{"compound": "NiTiAl2", "space_group": "P3m1", "method": "OFR2", "unit-cell volume (4 atoms) [Å³]": 57.42}
{"compound": "Ba3HfZr2O9", "space_group": "P4/mmm, #123", "method": "SevenNet-l3i5 (machine-learned potential)", "unit-cell volume (Z = 1) [Å³]": 228.4}
{"compound": "KSeO2F", "space_group": "P2_1/m, #11", "method": "SevenNet-0 (machine-learned potential)", "unit-cell volume (10 atoms) [Å³]": 201.1}
{"compound": "KLiO", "space_group": "I4/mmm, #139", "method": "r2SCAN+rVV10", "unit-cell volume (Z = 8) [Å³]": 466.0}
{"compound": "InGaS", "space_group": "P2_1/c, #14", "method": "r2SCAN+rVV10", "unit-cell volume [Å³]": 1686, "number of atoms in the cell": 72}
{"compound": "V2Ir3Ga", "space_group": "P4/mmm, #123", "method": "HSE", "unit-cell volume [Å³]": 81.32, "number of formula units Z": 1}
{"compound": "rock-salt LuS", "space_group": "Fm-3m, #225", "method": "r²SCAN", "unit-cell volume [Å³]": 154.0, "number of atoms in the cell": 8, "volume per atom [Å³]": 19.25}
{"compound": "LaMgZn2", "space_group": "Amm2, #38", "method": "MACE-MPA-0 (machine-learned potential)", "remark": "doubtful: it relaxed to a cell whose proportions differ from the given one's by over 8%", "unit-cell volume (Z = 2) [Å³]": 185.8}
{"compound": "Mg2SSe", "space_group": "I-42d, #122", "method": "GAM", "unit-cell volume [Å³]": 401.1, "number of formula units Z": 4, "volume per atom [Å³]": 25.07}
{"compound": "Ru2Si", "space_group": "Fm-3m, #225", "method": "GGA-PBEsol", "unit-cell volume [Å³]": 172.6, "number of atoms in the cell": 12}
{"compound": "GeSi2O6", "space_group": "C222", "method": "vdW-DF-cx", "unit-cell volume [Å³]": 264.6, "number of atoms in the cell": 18}
{"compound": "In2TiF6", "space_group": "Fm-3m, #225", "method": "r2SCAN+rVV10", "unit-cell volume (36 atoms) [Å³]": 602.6}
{"compound": "Pt8Zr", "space_group": "I4/mmm, #139", "method": "SOGGA", "unit-cell volume (Z = 2) [Å³]": 274.3, "volume per atom [Å³]": 15.24}
{"compound": "La3Pt4In4", "space_group": "Immm, #71", "method": "r²SCAN", "unit-cell volume (22 atoms) [Å³]": 513.3}
{"compound": "HfZrNi2", "space_group": "Amm2, #38", "method": "vdW-DF-cx", "unit-cell volume [Å³]": 127.9, "number of formula units Z": 2, "volume per atom [Å³]": 15.98}
{"compound": "Cu2HgGeSe3Te", "space_group": "Amm2, #38", "method": "GGA-PBEsol", "unit-cell volume [Å³]": 773.2, "number of formula units Z": 4}